Simulation summary

formula, space group, theory, volume-specific absorption cross-section σ_abs/V of a small sphere in H₂O (400–700 nm) [μm²/μm³], volume-specific absorption cross-section σ_abs/V of a small sphere in H₂O (700–1350 nm) [μm²/μm³]
Ca2SbO2Se2, C2/m, DFT-r2SCAN, 7.7, 4.9
hexagonal Sr3Al5, "P63/mmc, hexagonal", DFT-r2SCAN, 17, 6.0
tetragonal MnAgZn2, "P4/mmm, tetragonal", DFT-r2SCAN, 22, 3.1
tetragonal Mg5In4Al, "P4/mmm, tetragonal", DFT-r2SCAN, 6.1, 1.1
tetragonal Pd2Al3, "I4/mmm, tetragonal", DFT-r2SCAN, 15, 6.8
tetragonal Ti2Cu3, "P4/nmm, tetragonal", DFT-r2SCAN, 14, 4.1
orthorhombic Mg3Ir2In, "Cmmm, orthorhombic", DFT-r2SCAN, 20, 4.4
orthorhombic Nb3Rh4Cu, "Pmma, orthorhombic", DFT-r2SCAN, 9.7, 3.3
orthorhombic Ca3Au3Zn8, "Immm, orthorhombic", DFT-r2SCAN, 18, 3.6
V3Ru3Rh2, Pmmm, DFT-r2SCAN, 6.5, 3.0
monoclinic La2RhTe, "P21/m, monoclinic", r²SCAN+rVV10, 11, 6.4
hexagonal Sc4AuC2S, "P-6m2, hexagonal", DFT-r2SCAN, 13, 4.3
tetragonal HoAu2, "I4/mmm, tetragonal", DFT-r2SCAN, 18, 6.6
tetragonal Ca2Au4Ga3Sn, "P-4m2, tetragonal", DFT-r2SCAN, 24, 4.1
Y2ScAg, Imm2, DFT-r2SCAN, 24, 7.5
orthorhombic CaZn2AlSi, "Imm2, orthorhombic", DFT-r2SCAN, 9.1, 7.5
orthorhombic MgIn4Sn3, "Immm, orthorhombic", DFT-r2SCAN, 5.4, 1.4
orthorhombic BaMgPtGa2, "Imm2, orthorhombic", DFT-r2SCAN, 22, 4.6
orthorhombic La2In3Sn, "Pmm2, orthorhombic", DFT-r2SCAN, 15, 4.3
orthorhombic Hf2Zn2Sn, "Cmmm, orthorhombic", DFT-r2SCAN, 13, 4.1
Zr2Pt2Bi, P4/mbm, DFT-r2SCAN, 14, 3.7
orthorhombic La2Ga3Ge4, "Cmce, orthorhombic", DFT-r2SCAN, 9.9, 2.8
Sc6AlBi2, P-62m, DFT-r2SCAN, 16, 4.7
orthorhombic Mg2In3Ga, "Pmm2, orthorhombic", DFT-r2SCAN, 7.2, 1.4
Pd3InAl, P21/m, DFT-r2SCAN, 24, 4.6
rhombohedral Sc2Ag4In, "R-3m, rhombohedral", DFT-r2SCAN, 20, 8.1
orthorhombic Ta2Ni2Ga, "Cmmm, orthorhombic", DFT-r2SCAN, 12, 4.7
tetragonal Ag6GeO4(SeO4), "I41/amd, tetragonal", DFT-r2SCAN, 5.8, 1.5
monoclinic La3Mg7Al4, "C2/m, monoclinic", DFT-r2SCAN, 17, 4.4
tetragonal Rh2GaSi, "P4/mmm, tetragonal", DFT-r2SCAN, 15, 6.0
Ba2RhPdIn4, Amm2, DFT-r2SCAN, 21, 7.3
orthorhombic Ca2LaGa4, "Immm, orthorhombic", DFT-r2SCAN, 18, 6.6